First-principles data

When Os3Ge/Os(0001) at +2% strain, 285 °C is calculated with PBE, the d-band centre is -1.64 eV, the lowest exchange energy with the second layer is 1.61 eV, the CO adsorption energy is -1.98 eV and the C-O stretch of atop CO is 2003 cm⁻¹.